First-principles data

Hg$_3$Zn$_2$Se$_2$Te$_3$ in #8
functional: Stillinger-Weber (force field)
cell volume V (20 atoms): 578.8 Å³
volume per atom: 28.94 Å³